ScPtZn4 [P6/mmm] | r²SCAN | wavelength (dip in reflectance): 400 nm | reflectance (dip in reflectance): 39 %
amorphous 66.7SiO2–26.7B2O3–6.7P2O5 (mol%) | r2SCAN+rVV10 (remark: a learned potential made the glass) | mean Born charge (B): 2.23 e | mean Born charge (O): -1.55 e | mean Born charge (P): 3.44 e | mean Born charge (Si): 3.28 e
(100) BaPtZn3 surface [I4mm, #107], 6.6 Å slab | HSEsol+SOC | calculated band gap: 0.00 eV
LaAuZnP2 [P3m1, #156] | HSE06 | electronic permittivity: 17.0 | refractive index: 4.13 | birefringence: 0.230 | reflectance below the gap: 0.372 | electronic polarisability: 21.0 Å³ per formula unit
Ta5CuS [F-43m, #216] | r²SCAN | volume: 16.9 Å³ per atom
BeAg2Br4 [I-42m, #121] | M06-SX | volume: 28.7 Å³ per atom
Ni8In2As [P4/mmm] | r²SCAN | electrons per atom (filled shells, Ni 3d): 8.9 | band centre from the Fermi level (filled shells, Ni 3d): -1.66 eV | electrons per atom (filled shells, In 5s): 1.3 | band centre from the Fermi level (filled shells, In 5s): -6.70 eV | electrons per atom (filled shells, In 5p): 2.5 | band centre from the Fermi level (filled shells, In 5p): -3.85 eV
LaRuSi3 [I4mm] | r²SCAN | electrons per atom (filled shells, Si 3p): 2.6 | band centre from the Fermi level (filled shells, Si 3p): -3.56 eV
Tl8SeI3Cl3 [R-3m, #166] | r2SCAN+rVV10 | mean Bader charge (Tl): 0.61 e | mean Bader charge (Se): -0.93 e | mean Bader charge (I): -0.59 e | mean Bader charge (Cl): -0.73 e
Y3Fe6Al2 [Im-3m, #229] | r²SCAN | states at the Fermi level per eV per atom of its element (Y 4d): 0.42 | states at the Fermi level per eV per atom of its element (Fe 3d): 0.77 | states at the Fermi level per eV per atom of its element (Al 3p): 0.24
cubic RbNbO3 | r2SCAN+rVV10 | bulk modulus: 196 GPa
La5B2N6 [C2/m, #12] | r2SCAN+rVV10 | formation energy: -1.60 eV per atom
(010) C12H8Ca2O6 surface [P21/c, #14], H-terminated, with HO2 beneath, from the bulk band edges | r2SCAN+rVV10 | surface electron affinity: 3.12 eV
La3Bi6SbAs2 [C2/m, #12], (010) in-plane biaxial strain of -1% | PBEsol | lowest optical phonon at the zone centre (negative if imaginary): 26.16 cm⁻¹
Y4GeSiC [Cmcm] | r²SCAN | states at the Fermi level: 0.072 per eV per atom
Na2PdZnO4 [P2/m, #10] | PBEsol | formation energy: -1.24 eV per atom